Computed values

compound	space group	case	method	remark	electron work function [eV]
HfSSe	-	chlorine substitutional on sulfur in a sheet, 1 out of 12	GGA-PBE	-	4.90
HfTaCN	R3m	(11-20) surface, 7.9 Å film	rev-vdW-DF2	-	3.93
orthorhombic BaLa₄Pt₄Au (010) surface	Cmcm, #63	-	r²SCAN+rVV10	-	2.39
tetragonal SrRhGe₃ (100) surface	I4mm, #107	-	r²SCAN	-	3.79
Fe2CoNi	Pmmm	(110) surface, 8.2 Å film	GGA-PBEsol	-	4.78
monoclinic Ba₂Pd₂In (11-1) surface	C2/c, #15	-	r²SCAN	-	2.53
orthorhombic ordered ZrTa₀.₅Nb₀.₅ (112) surface	Immm, #71	-	r²SCAN+rVV10	-	4.26
orthorhombic HfPtGe₂ (100) surface	Pmn2₁, #31	7.6 Å thick	PW91	-	4.39
monoclinic Fe₃Ni₂ (110) surface	C2/m, #12	3.8 Å thick	GGA-PBEsol	-	4.62
tetragonal RuIr (110) surface	P4/mmm, #123	7.6 Å thick	GGA-PBE	-	4.86
monoclinic TiTaGe₂Si₂ (100) surface	C2, #5	8.5 Å thick	rev-vdW-DF2	-	4.47
LuZr2Mo6	P-3m1	(0001) surface	GGA-PBE	-	2.84
tetragonal Fe₂Si (001) surface	I4/mmm, #139	13.2 Å thick	DFT-LDA	-	4.56
monoclinic PdNb₂O₃S₃	Cm, #8	2D sheet, 2 ML	DFT-LDA	doubtful	5.71
TiPtSi	Pnma	(001) surface, 11.0 Å film	GGA-PBEsol	-	4.33
Heusler ScAu₂Al (331) surface	-	-	r²SCAN+rVV10	-	4.38
Zr2Ir2Zn	Immm	(101) surface	r²SCAN	-	3.47
half-Heusler ZrPdPb (110) surface	-	-	r²SCAN+rVV10	-	4.16
full-Heusler YPd₂Sb (110) surface	-	-	r²SCAN	-	3.45
orthorhombic LuNi (010) surface	Cmcm, #63	spin polarization neglected	GGA-PBE	-	2.97
tetragonal LaCu₂Ge₂ (112) surface	I4/mmm, #139	-	r²SCAN+rVV10	-	4.08
Sc3CoC4	Immm	(100) surface, 3.4 Å film	r²SCAN	-	3.28
monoclinic MoReS₄	C2/m, #12	2D sheet, 2 ML	DFT-LDA	-	4.68
rhombohedral MgZr (11-20) surface	R-3m, #166	10.6 Å thick	r²SCAN	-	3.40